DFT results

We ran HSE on NaInCl₂F₂ (P2/c, #13) and found that its calculated Eg^dir is 4.97 eV and its bandgap calculated with spin–orbit coupling (SOC) is 4.97 eV. When GaAl3P4 (P-43m) is calculated with r²SCAN, the upper limit of the phonon spectrum is 488 cm-1, the highest LO phonon frequency at Γ is 488 cm-1, the mean vibrational frequency is 294 cm-1, the Debye characteristic temperature from the first moment of the phonon spectrum is 564 K, the largest phonon band gap is 14 cm-1 and the vibrational zero-point energy is 54.7 meV per atom. When NbSeCl (R3m) is calculated with r²SCAN+rVV10, the principal component of the electric field gradient at the niobium site is -1.49 ×10²¹ V/m², the η of the EFG at Nb is 0.00, the Nb quadrupolar coupling constant CQ (absolute value) is 11.6 MHz, the highest pure quadrupole resonance frequency of niobium is 1.93 MHz, the principal component of the electric field gradient at the selenium site is -9.77 ×10²¹ V/m² and the η of the EFG at Se is 0.00. When a random substitutional alloy of La₀.₆₂₅Ca₀.₃₇₅VO₃ (Pnma, #62) is calculated with HSE, the calculated electronic band gap is 1.54 eV. When a trigonal NiTe₂(0001)/tetragonal SnO₂(110) junction, lattice match 2 is calculated with r²SCAN+rVV10 (remark: this method failed a lab check: work of separation), the ideal work of separation (W_sep) is 0.702 J m-2. We ran r²SCAN on palladium diffusing interstitially in rhombohedral LaAlO₃ (R3̄c, #167) (neutral) and found that its migration barrier in all three dimensions is 0.78 eV. We ran r²SCAN on Fe₁₃Sn₃ (Pm3̄m, #221) and found that its maximum on-site magnetic moment is 2.94 Bohr magnetons, its Js is 1.86 T, its magnitude of the spin polarisation of the Fermi-level density of states is 31 % and its E(lowest non-FM order) − E(FM) is 108 meV per magnetic atom. When ZnMnO₂ (I4̄2d, #122) is calculated with r²SCAN+U shifted to the HSE06 gap, the calculated E_onset − Eg is 0.04 eV, the direct-transition absorption onset at α = 10 × 10⁴ cm⁻¹ is 4.51 eV, the direct optical absorption coefficient α at λ = 589 nm is 0.00 per μm and the limiting efficiency of a 0.5-micrometre-thick solar cell based on the direct absorption spectrum is 18.3 %. When CoNiFe₆ (Cmmm, #65) is calculated with GGA-PBEsol, the V/N is 10.9 Å^3/atom. We ran r²SCAN + SOC on CsTlRuCl₆ (P312, #149) and found that its spin splitting ΔEVB is 93 meV, its SOC-induced conduction-band spin splitting is 27 meV and its spin-splitting parameter α of the conduction band is 0.16 eV Å. When Rh2O3(III)-type In₂O₃ is calculated with r²SCAN+rVV10, the magnetization M is 0.00 Bohr magnetons per atom. We ran r²SCAN on CsBaErO₃ (Cmcm, #63) and found that its formation energy from the elements is -2.90 eV/atom. When V₂Co₂Pd (P4/mbm, #127) is calculated with r²SCAN, the mean net atomic charge of V from Bader analysis is 1.09 e, the mean net atomic charge of Co from Bader analysis is -0.77 e and the mean net atomic charge of Pd from Bader analysis is -0.64 e. When NiRhO₄ (I4₁md, #109) is calculated with r²SCAN+U, the plasma frequency is 1.75 eV, the root mean square (RMS) electron velocity on the Fermi surface is 1.55 ×10⁵ m/s, the interconnect figure of merit ρλ is 26.7 ×10⁻¹⁶ Ω m², the smallest intraband plasma frequency is 1.49 eV, the plasma frequency along the direction where it is highest is 1.87 eV and the product of resistivity and electron mean free path along the most favourable axis is 23.8 ×10⁻¹⁶ Ω m². When SrNiAl₄ (Pmma, #51) is calculated with r²SCAN, the bulk modulus B is 59 GPa. We ran r²SCAN on a tin-for-magnesium substitution (Sn(Mg)) (next to 3 Mg, 3 Pd and 1 Zn) in Mg₆Pd₂Zn (P3̄m1, #164) (1/24 substitution) and found that its D(E) averaged from about 0.4 eV below to about 0.4 eV above EF is 0.285 states/eV per atom.